Computed values

Calculations on WS₂ monolayer on a NbSe₂ electrode with r2SCAN+rVV10 yield an unrelaxed separation energy per unit area of 0.305 J/m², an out-of-plane spacing between the 2D layer and the electrode of 3.366 Å, a WF of the contact of 5.788 eV and a vacuum level (VL) shift due to the added sheet of -0.223 eV.
Calculations on ZrNCl monolayer on a Ta(110) electrode with r2SCAN+rVV10 yield an unrelaxed separation energy per unit area of 0.574 J/m², an out-of-plane spacing between the 2D layer and the electrode of 2.80 Å, a WF of the contact of 5.01 eV and a vacuum level (VL) shift due to the added sheet of -0.404 eV.
Calculations on WSi₂N₄ monolayer on a Cu₃Au(111) electrode with r2SCAN+rVV10 yield an unrelaxed separation energy per unit area of 0.439 J/m², an out-of-plane spacing between the 2D layer and the electrode of 3.222 Å, a WF of the contact of 5.034 eV and a vacuum level (VL) shift due to the added sheet of -0.807 eV.
Calculations on monolayer PdSe2 on Zn(0001) with r2SCAN+rVV10 yield an unrelaxed separation energy per unit area of 0.495 J/m², an out-of-plane spacing between the 2D layer and the electrode of 2.84 Å, a WF of the contact of 4.33 eV and a vacuum level (VL) shift due to the added sheet of 0.212 eV.
With r2SCAN+rVV10, we obtain for SnO monolayer on a Pb(100) electrode an unrelaxed separation energy per unit area of 0.288 J/m², an out-of-plane spacing between the 2D layer and the electrode of 3.418 Å, a WF of the contact of 4.010 eV and a vacuum level (VL) shift due to the added sheet of -0.146 eV.